Computed values

Compound, Symmetry, Theory, Result
PrCd3P3, P63/mmc, r2SCAN, unit cell volume (14 atoms) 338.1 Å³
Y2La3Mg, "P4/mmm, No. 123", PBEsol, unit cell volume (6 atoms) 191.3 Å³; volume per atom 31.88 Å³
Sc7PBr12, R-3, r2SCAN+rVV10, "conventional cell volume (hexagonal axes, Z = 3) 1531 Å³; volume per atom 25.52 Å³"
MgCdIn4Se8, R3m, r2SCAN+rVV10, unit cell volume (hexagonal axes) 1089 Å³; number of formula units Z 3
ZrHfBr2Cl6, "P1, No. 1", MACE-MPA-0+D3(BJ) (machine-learned potential), cell volume V (10 atoms) 291.2 Å³
K2EuGeSe5, P21/c, B3LYP, unit cell volume 1155 Å³; number of atoms in the cell 36
Mn3Fe3Al2C, R3m, r2SCAN, unit cell volume (hexagonal axes) 320.8 Å³; number of atoms in the cell 27; volume per atom 11.88 Å³
rock-salt cadmium sulfide, "Fm-3m, No. 225", r2SCAN+D3(BJ), cell volume 159.2 Å³; number of formula units Z 4
PtTeSe4, C2/m, r2SCAN+rVV10, unit-cell volume (Z = 2) 296.5 Å³
Al3RhIr2, "Cmmm, No. 65", r2SCAN+rVV10, volume of the unit cell (Z = 2) 159.2 Å³
SnSi5C6, "P3m1, No. 156", PBE, unit-cell volume 137.0 Å³; number of formula units Z 1; volume per atom 11.41 Å³
NbC, P63/mmc, LDA, unit cell volume 51.24 Å³; number of atoms in the cell 4
Pd2CuKO4, "P42/mmc, No. 131", r2SCAN, cell volume V 186.1 Å³; number of formula units Z 2
VMnCuO4, "Imma, No. 74", r2SCAN+U, volume of the conventional unit cell 296.5 Å³; number of formula units Z 4
Ni4TiP2, "P42/mnm, No. 136", r2SCAN+rVV10, cell volume V (Z = 2) 160.0 Å³
Hg2ZnSe3, P3m1, PBEsol, cell volume V (Z = 1) 159.5 Å³; volume per atom 26.59 Å³
Ba3Ti2ZrO9, Cmmm, r2SCAN, volume of the conventional unit cell 404.2 Å³; number of atoms in the cell 30
barite-type lead sulfate, -, revPBE, unit cell volume 370.1 Å³; number of atoms in the cell 24; volume per atom 15.42 Å³
MnFeAl, P63/mmc, r2SCAN, unit cell volume (6 atoms) 80.10 Å³
Pb2CGe, "P-4m2, No. 115", PET-OMAD-S (machine-learned potential), volume of the conventional unit cell 97.82 Å³; number of atoms in the cell 4
In6P5As, "C222, No. 21", r2SCAN, conventional cell volume (Z = 2) 628.7 Å³; volume per atom 26.19 Å³
Zn5Dy, "P6/mmm, No. 191", r2SCAN, unit cell volume (6 atoms) 98.82 Å³; volume per atom 16.47 Å³
InZn3CuS5, "P1, No. 1", r2SCAN+rVV10, unit cell volume (Z = 2) 399.6 Å³; volume per atom 19.98 Å³
AgIn5Se8, P-42m, r2SCAN, unit cell volume 407.6 Å³; number of atoms in the cell 14; volume per atom 29.11 Å³